DFT results

Within DFT (r2SCAN), tetragonal Er2GeS [I4_1/amd, No. 141] is found to have a ρ_calc of 8.10 g/cm^3, an E_compound − E_competing phases of -26 meV atom⁻¹ and a DOS at the Fermi level of 0.14 per eV per atom.
trigonal Zr2TaS2Se4 [P3m1, No. 156] was studied in rev-vdW-DF2, where its E_f equals -1.14 eV/atom.
Within r2SCAN+rVV10, trigonal NpPbLiCl6 [P-31c, No. 163] is found to have a total magnetic moment per atom of 0.00 Bohr magnetons per atom.
WSi2(101) [I4/mmm] on top of La2O2Te(101) [I4/mmm] was studied in r2SCAN+rVV10 with HSE06 band edges (remark: this method failed a lab check: a barrier's change between two metals on one substrate), where its electron injection barrier equals 2.69 eV and its hole injection barrier equals -0.0718 eV.
Y4Al3Si [Imm2] was studied in DFT (r2SCAN), where its Y 4d electron count per atom (filled states) equals 2.0, its E_F-referenced center of mass of the occupied Y 4d partial DOS equals -1.56 eV, its Al 3p electron count per atom (filled states) equals 2.3, its E_F-referenced center of mass of the occupied Al 3p partial DOS equals -2.03 eV, its Si 3p electron count per atom (filled states) equals 3.1 and its E_F-referenced center of mass of the occupied Si 3p partial DOS equals -2.53 eV.
Within HSE06+SOC, holes in orthorhombic SnIn2O5 [Cmcm, No. 63] is found to have a peak thermoelectric power factor per relaxation time at 300 K of 26 ×10¹⁰ W/(m K² s), a peak thermoelectric power factor per relaxation time at 600 K of 46 ×10¹⁰ W/(m K² s) and a peak thermoelectric power factor per relaxation time at 900 K of 52 ×10¹⁰ W/(m K² s).
Within DFT (LDA), Mg6S5Se [C2/m] (remark: doubtful: it includes the strain energy of another functional's geometry) is found to have an E_f of -1.54 eV/atom.
cubic AlEuNaH6 [F-43m, No. 216] was studied in DFT (r2SCAN), where its mean Bader effective charge Q_B of Na equals 0.87 e, its mean Bader effective charge Q_B of Eu equals 1.45 e, its mean Bader effective charge Q_B of Al equals 2.35 e and its mean Bader effective charge Q_B of H equals -0.78 e.
Rb2Te2 [P-62m] was studied in r2SCAN and r2SCAN+rVV10, where its largest linear electro-optic coefficient equals 0.22 pm/V, its largest product of the cubed refractive index and the Pockels coefficient equals 1.19 pm/V and its largest electro-optic n³r normalised to the permittivity along the field equals 0.26 pm/V.
orthorhombic TlRb2I3 [Immm, No. 71] was studied in DFT (PBEsol), where its isotropic shear modulus μ (Hill approximation) equals 5.70 GPa, its Hill-averaged Young's modulus equals 14.93 GPa, its Poisson's ratio from the Hill-averaged bulk and shear moduli equals 0.310, its polycrystalline longitudinal elastic wave velocity v_l equals 2.130 km s⁻¹ and its transverse elastic wave velocity in the polycrystal equals 1.117 km s⁻¹.
Within r2SCAN+SOC, trigonal CrHgKF6 [P-31c, No. 163] is found to have a magneto-crystalline anisotropy energy density K_MCA of 0.043 MJ/m³ and a magnetocrystalline anisotropy energy of 0.040 meV per magnetic atom.
Within DFT (r2SCAN), CaMgIn [P63/mmc] is found to have a V_zz(Ca) of -0.30 ×10²¹ V/m², an electric field gradient asymmetry η at the calcium nucleus of 0.00, a magnitude of the Ca quadrupole coupling constant of 0.293 MHz, a max. NQR freq. (Ca) of 0.063 MHz, a V_zz(Mg) of 1.87 ×10²¹ V/m² and an electric field gradient asymmetry η at the magnesium nucleus of 0.00.
monoclinic Sn2Ge2As3P [C2, No. 5] was studied in DFT (PBEsol), where its mean atomic volume equals 23.4 Å^3/atom.
the AuSn4(110) [Ccce]/MgO(100) [Fm-3m] interface, lattice match 2 was studied in r2SCAN+rVV10, where its closest atomic contact across the interface equals 2.49 angstrom and its interface dipole potential equals 1.26 eV.
Within r2SCAN+rVV10 with HSE06 band edges, I-42d CuGaS2(101) on F-43m HoAuSn(110) (remark: 4f levels left out) is found to have a valence-band offset (CuGaS2 minus HoAuSn) of -1.21 eV and a conduction-band offset (CuGaS2 minus HoAuSn) of 0.93 eV.
Within PBEsol+DMFT at 600 K with a fixed double counting, tetragonal Pd8Te [I4/mmm, No. 139] is found to have a spectral weight on magnetic ions normalised to the total at the poorer edge of the DMFT energy gap, assigned 0 if there is no gap or a broad band sets it of 0.00 %.
orthorhombic Pt2PdCoO6 [Cmmm, No. 65] was studied in r2SCAN+U, where its shear modulus of elasticity equals 76.7 GPa, its E-modulus equals 206 GPa, its Poisson's ratio ν equals 0.34, its ρ_calc equals 9.74 g/cm^3, its bulk modulus (K) equals 217 GPa and its universal elastic anisotropy (A_U) equals 1.3.
trigonal Si3Ge2Sn [P3m1, No. 156] (-0.8% uniaxial strain along [0001]) was studied in DFT (PBEsol), where its mean atomic volume equals 22.9 Å^3/atom.
Within r2SCAN+rVV10, the SrCl2(111) [Fm-3m]/Bi2Te3(0001) [R-3m] interface is found to have a separation work of 0.172 J/m2, a closest atomic contact across the interface of 3.51 angstrom and an interface dipole potential of 0.103 eV.
Within r2SCAN+rVV10 with HSE06 band edges, Sb2Te3(0001) [R-3m] deposited on K3As(0001) [P6_3/mmc] is found to have a valence-band offset (Sb2Te3 minus K3As) of -0.170 eV and a conduction-band offset (Sb2Te3 minus K3As) of -0.687 eV.
S replacing O (SO) (site 2 of 2) in orthorhombic magnesium selenite (MgSeO3) [Pnma, No. 62] (1 in 24) was studied in DD-r2SCANH, where its calculated largest energy gap near the Fermi level equals 5.911 eV and its calculated HOMO-LUMO energy gap ΔE_HL equals 5.911 eV.
Within r2SCAN+U, tetragonal FeZnGeO4 [P4_122, No. 91] is found to have an energy above hull (E_hull) of 28 meV atom⁻¹ and a ρ_calc of 5.75 g/cm^3.
Within DFT (r2SCAN), orthorhombic URa2O3N [Immm, No. 71] is found to have a m_e* along b of 0.87 m₀, an electron effective mass along a of 0.94 m₀ and an effective mass of electrons along the crystallographic c axis of 1.1 m₀.
Within Meep, on r2SCAN, rhombohedral Al3Ti2Hf3 [R-3m, No. 166] is found to have a polarization extinction ratio (PER) of the wire grid at 365 nm of 29.9 dB and a wire-grid transmittance T at λ = 365 nm of 66 %.
monoclinic Bi3O5 [C2/m, No. 12] was studied in DFT (r2SCAN) (remark: metallic, and in good metals electrons carry most of the heat), where its bulk/shear modulus ratio equals 2.22, its longitudinal sound velocity equals 3.34 km s⁻¹, its transverse elastic wave velocity v_t equals 1.77 km s⁻¹, its average sound velocity equals 1.98 km s⁻¹, its Debye temp. equals 233 K and its κ_L,min equals 0.60 W m⁻¹ K⁻¹.
A random alloy of SrGd0.75Y1.25O4 [Pnma] was studied in DFT (r2SCAN), where its mean atomic volume equals 14.8 Å^3/atom.
Within DFT (r2SCAN), cubic perovskite rubidium magnesium trifluoride is found to have a highest lattice vibrational frequency of 507 cm-1, a maximum ω_LO(Γ) of 507 cm-1, an arithmetic mean of the phonon frequencies of 251 cm-1, an equivalent Debye temperature for the first phonon frequency moment of 482 K, a widest gap in the phonon density of states of 16 cm-1 and an energy of zero-point lattice vibrations of 46.7 meV atom⁻¹.
Within DFT (r2SCAN), orthorhombic CrHfGe [Pnma, No. 62] is found to have a V_zz(Hf) of 2.41 ×10²¹ V/m², an electric field gradient asymmetry η at the hafnium nucleus of 0.86, a magnitude of the Hf quadrupole coupling constant of 196 MHz, a max. NQR freq. (Hf) of 38.7 MHz, a V_zz(Cr) of -0.67 ×10²¹ V/m² and an electric field gradient asymmetry η at the chromium nucleus of 0.16.
AgInSeTe [R3m] (+1.2% biaxial strain in the (0001) plane) was studied in DFT (r2SCAN), where its ε_⊥ (normal to the (0001) plane) equals -1.115 %.
RbKCoO3 [P21/m] was studied in hybrid DFT (HSE06), where its highest Co on-site moment magnitude within atom-centered spheres equals 2.13 Bohr magnetons and its highest O on-site moment magnitude within atom-centered spheres equals 0.49 Bohr magnetons.
Within DFT (r2SCAN), tetragonal InZn2Pd2 [P4/mbm, No. 127] is found to have a Pd–Zn nearest-neighbor distance of 2.61 angstrom and a Pd–In nearest-neighbor distance of 2.74 angstrom.
Within DFT (r2SCAN), triclinic CrBa2N3 [P-1, No. 2] is found to have a mean Bader effective charge Q_B of Ba of 1.43 e, a mean Bader effective charge Q_B of Cr of 1.59 e and a mean Bader effective charge Q_B of N of -1.48 e.